DFT results

compound  symmetry  theory  width of the energy range where the principal components of Re ε differ in sign [eV]  mean imaginary part of the interband dielectric function from 800 to 2500 nm
AgGa5  Cmmm  DFT (r2SCAN)  0.00  77
AuBi2As  R-3m  r²SCAN+rVV10  0.00  68
Nb3Ru  Cmcm  DFT (r2SCAN)  0.00  61
rhombohedral Sc4MgPdCu2 intermetallic  R-3m  DFT (r2SCAN)  0.00  30